Calculated properties

Formula, Space group, Theory, Result
gamma-CsPbI3, Pnma, DFT (PBEsol), volume of the unit cell 875.2 Å³; number of formula units Z 4; volume per atom 43.76 Å³
Ti6CN5, P-3m1, DFT (LDA), volume of the unit cell (12 atoms) 110.7 Å³
PdNi4, C2/m, MACE-MPA-0 (machine-learned potential), volume of the unit cell (10 atoms) 119.8 Å³
SnGe8Pb3, Pmm2, DFT (r2SCAN), volume of the unit cell (12 atoms) 338.6 Å³; volume per atom 28.22 Å³
(NH4)2PO3F, Pna21, r2SCAN+rVV10, volume of the unit cell 527.4 Å³; number of formula units Z 4; volume per atom 8.790 Å³
ZnCa2As2, I4/mmm, DFT (PBEsol), volume of the unit cell 271.7 Å³; number of formula units Z 2; volume per atom 27.17 Å³
Au2Ag7InSn2, Amm2, PET-MAD-S 1.6 (machine-learned potential), volume of the unit cell 463.9 Å³; number of formula units Z 2
Bi3In3Te5Se, Cm, MACE-MPA-0 (machine-learned potential), volume of the unit cell (Z = 2) 838.0 Å³
Sn2Pd, Fm-3m, DFT (PBEsol), volume of the unit cell 267.6 Å³; number of formula units Z 4
Cu2LiP2, I4/mmm, DFT (r2SCAN), volume of the unit cell 141.0 Å³; number of atoms in the cell 10
GaAlLu2B8, Amm2, DFT (r2SCAN), volume of the unit cell 238.6 Å³; number of atoms in the cell 24; volume per atom 9.942 Å³
CdNi2Sc3, P4/mmm, hybrid DFT (HSE06), volume of the unit cell 107.1 Å³; number of formula units Z 1; volume per atom 17.86 Å³
Mn2LaAsF4, Pmmm, r2SCAN+U, volume of the unit cell 170.6 Å³; number of formula units Z 1
C15 Rh2La, -, DFT (r2SCAN), volume of the unit cell 447.8 Å³; number of formula units Z 8
Nb4Fe4La4Ca6As3PN12S2, Amm2, DFT (PBEsol), volume of the unit cell (72 atoms) 1127 Å³
AuPdSn, F-43m, DFT (PBEsol), volume of the unit cell (Z = 4) 245.0 Å³
tribarium dinitride, R-3c, DFT (r2SCAN), "volume of the unit cell (hexagonal axes, 30 atoms) 794.4 Å³; volume per atom 26.48 Å³"
AgBa2, C2/m, DFT (r2SCAN), volume of the unit cell 555.7 Å³; number of atoms in the cell 12; volume per atom 46.31 Å³
TaW7, P-4m2, PET-OMAD-S (machine-learned potential), volume of the unit cell 129.3 Å³; number of formula units Z 1
Ag4In3, I4/mmm, DFT (r2SCAN), volume of the unit cell 281.6 Å³; number of atoms in the cell 14
vanadium oxyphosphate, P4_2/mbc, DFT (r2SCAN), volume of the unit cell 715.1 Å³; number of formula units Z 8
rocksalt vanadium monocarbide, Fm-3m, optB86b-vdW, volume of the unit cell 71.03 Å³; number of formula units Z 4
rocksalt terbium mononitride, -, DFT (r2SCAN), volume of the unit cell 119.5 Å³; number of formula units Z 4; volume per atom 14.94 Å³
InAg, C2/m, DFT (PBEsol), volume of the unit cell 80.25 Å³; number of atoms in the cell 4
TaTiRu6, P4/mmm, BEEF-vdW, volume of the unit cell (Z = 1) 117.2 Å³
copper, -, DFT (LDA), volume of the unit cell (4 atoms) 43.51 Å³; volume per atom 10.88 Å³
PdIrO4, P2/m, DFT (r2SCAN), volume of the unit cell 64.08 Å³; number of formula units Z 1; volume per atom 10.68 Å³
cubic perovskite KMgF3, Pm-3m, DFT (PBE), volume of the unit cell 66.46 Å³; number of atoms in the cell 5
BeF2, P-4m2, DFT (PBE), volume of the unit cell (Z = 5) 281.1 Å³
MnFe2B3, P21/c, DFT (r2SCAN), volume of the unit cell 197.8 Å³; number of formula units Z 4; volume per atom 8.240 Å³
Re4Y2SiGeC2, Amm2, PW91, volume of the unit cell 321.8 Å³; number of formula units Z 2
CuKS, Cmcm, DFT (PBEsol), volume of the unit cell 361.8 Å³; number of formula units Z 4; volume per atom 30.15 Å³